Task: estimate the r²SCAN result for Cu(NO3)2 in Pmn21.
Answer: total magnetic moment per atom 0.00 μ_B/atom